Calculated properties

Rh3LuGe2 (space group P6/mmm) by DFT-r2SCAN -> density 10.54 g/cc, energy relative to competing phases 72 meV/atom, atomization energy per atom 5.53 eV per atom, Fermi-level density of states 0.24 per eV per atom
K2S2O8 (space group P-1) by DFT-HSE06 -> ion-clamped dielectric constant 2.10, min. optical phonon freq. (Γ point) 60 1/cm, highest zone-centre vibrational frequency including the LO shift 1363 1/cm